DFT results

compound & symmetry & theory & result & measured \\
\hline
Ti4MnFe3 & P4/mmm & r2SCAN & AFM–PM transition temperature T_N 392 K; MFA critical temperature T_c 686 K; Curie–Weiss temperature 684 K & - \\
Y2CoGeO6 & P2_1/c & r²SCAN+U & AFM–PM transition temperature T_N 4.6 K; MFA critical temperature T_c 8.8 K; Curie–Weiss temperature -17 K; total magnon bandwidth W_mag 2.2 meV; largest spin-wave velocity 1.3 km/s & - \\
Ca2CrTaO6 & P21/m & r2SCAN & AFM–PM transition temperature T_N 52 K; MFA critical temperature T_c 136 K; Curie–Weiss temperature -143 K; total magnon bandwidth W_mag 25 meV; largest spin-wave velocity 14 km/s; minimum spin-wave velocity 2.9 km/s & - \\
SrAg2FeF8 & P2/m & r²SCAN+U & AFM–PM transition temperature T_N 15 K; MFA critical temperature T_c 263 K; Curie–Weiss temperature -1.9 K; total magnon bandwidth W_mag 557 meV & - \\
cubic CsMnCl3 & - & r²SCAN+U+rVV10 & AFM–PM transition temperature T_N 84 K; MFA critical temperature T_c 122 K; Curie–Weiss temperature -153 K; total magnon bandwidth W_mag 13 meV; largest spin-wave velocity 5.6 km/s & CsMnCl3 (I, R-3m): Néel temperature = 69 K (EPR and antiferromagnetic resonance); CsMnCl3 (trigonal, R-3m): Curie-Weiss temperature = -145 K \\
LiMn(SO4)F & P-1 & r²SCAN+U & AFM–PM transition temperature T_N 18 K; MFA critical temperature T_c 35 K; Curie–Weiss temperature -35 K; total magnon bandwidth W_mag 3.9 meV; largest spin-wave velocity 1.8 km/s; minimum spin-wave velocity 0.59 km/s & - \\
defect chalcopyrite CoGa2S4 & - & r2SCAN & AFM–PM transition temperature T_N 14 K; MFA critical temperature T_c 31 K; Curie–Weiss temperature -39 K; total magnon bandwidth W_mag 6.1 meV; largest spin-wave velocity 4.8 km/s & - \\
K2ReCl4F2 & I4/mmm & r²SCAN+rVV10 & AFM–PM transition temperature T_N 15 K; MFA critical temperature T_c 36 K; Curie–Weiss temperature -51 K; total magnon bandwidth W_mag 7.5 meV; largest spin-wave velocity 5.5 km/s & - \\
AcMgOsO6 & P312 & r2SCAN & AFM–PM transition temperature T_N 51 K; MFA critical temperature T_c 81 K; Curie–Weiss temperature 67 K; total magnon bandwidth W_mag 61 meV; largest spin-wave velocity 5.5 km/s; minimum spin-wave velocity 2.9 km/s & - \\
LaPtCrO6 & P-31c & r2SCAN & AFM–PM transition temperature T_N 32 K; MFA critical temperature T_c 64 K; Curie–Weiss temperature 64 K; total magnon bandwidth W_mag 50 meV & - \\
NH4FeBP2O8(OH) & P21/c & r²SCAN+U & AFM–PM transition temperature T_N 21 K; MFA critical temperature T_c 43 K; Curie–Weiss temperature -56 K; total magnon bandwidth W_mag 5.1 meV; largest spin-wave velocity 2.1 km/s; minimum spin-wave velocity 0.86 km/s & - \\
double perovskite La2CoTiO6 & - & r²SCAN+U & AFM–PM transition temperature T_N 14 K; MFA critical temperature T_c 18 K; Curie–Weiss temperature -13 K; total magnon bandwidth W_mag 3.4 meV; largest spin-wave velocity 2.0 km/s & - \\
BaSr2CoO5 & I4/mcm & r²SCAN+U & AFM–PM transition temperature T_N 27 K; MFA critical temperature T_c 39 K; Curie–Weiss temperature -6.0 K; total magnon bandwidth W_mag 5.7 meV; largest spin-wave velocity 2.0 km/s; minimum spin-wave velocity 1.1 km/s & - \\
Ba2Co(OH)6 & P21/c & r²SCAN+U & AFM–PM transition temperature T_N 2.1 K; MFA critical temperature T_c 3.2 K; Curie–Weiss temperature -6.0 K; total magnon bandwidth W_mag 0.78 meV; largest spin-wave velocity 0.51 km/s; minimum spin-wave velocity 0.19 km/s & - \\
Co2PaReO8 & Cmmm & r²SCAN+U & AFM–PM transition temperature T_N 23 K; MFA critical temperature T_c 46 K; Curie–Weiss temperature -60 K; total magnon bandwidth W_mag 8.2 meV; largest spin-wave velocity 7.4 km/s; minimum spin-wave velocity 1.9 km/s & - \\
ZrFeCoGe2 & I-4m2 & r2SCAN & AFM–PM transition temperature T_N 771 K; MFA critical temperature T_c 1300 K; Curie–Weiss temperature 697 K; total magnon bandwidth W_mag 727 meV; largest spin-wave velocity 20 km/s; minimum spin-wave velocity 16 km/s & - \\